DFT results

HSE06 run on BaReO₃N (P4₁) finished: magnetic moment per formula unit = 0.00 μB
revTPSS run on Co₇Cu (Fm-3m) (remark: another spin order may be lower) finished: magnetic moment per formula unit = 12.15 μB